1. BaAgBi in No. 194: r²SCAN with spin–orbit coupling (remark: The undoped crystal's own electrons and holes change the coefficient by 10 μV/K or more up to 10¹⁹ per cm³ at 300 K, up to 10¹⁹ at 600 K and up to 10²⁰ at 900 K, and the second set's often at heavier doping and lower temperature too. Those values, of which some even have their sign reversed, hang on the overlap, and on giving electrons and holes the same relaxation time. r2SCAN can close a real gap) undoped thermopower at 300 K with ∇T along a -23 uV/K, undoped thermopower at 600 K with ∇T along a -48 uV/K, undoped thermopower at 900 K with ∇T along a -57 uV/K, Seebeck tensor component Scc at 300 K without doping -20 uV/K, Seebeck tensor component Scc at 600 K without doping -36 uV/K, Seebeck tensor component Scc at 900 K without doping -18 uV/K
2. Bi2Sn5S8 in P-3m1: HSE06 with spin–orbit coupling intrinsic Seebeck coefficient at 300 K 72 uV/K, intrinsic Seebeck coefficient at 600 K 74 uV/K, intrinsic Seebeck coefficient at 900 K 67 uV/K